First-principles data

Calculations on BrNpO8P2 (space group No. 2) with r²SCAN yield an effective DOS N_v (T = 300 K) of 4.2e+20 per cm³, an energy offset ΔE to the next same-spin valence band of 0.27 eV and an energy distance to the opposite-spin VBM of 0.07 eV.

With r²SCAN, we obtain for TaW2B6 (space group R-3m) (-1.5% uniaxial strain along [11-20]) (remark: without LO-TO splitting) an ω_max(Γ) of 926 1/cm.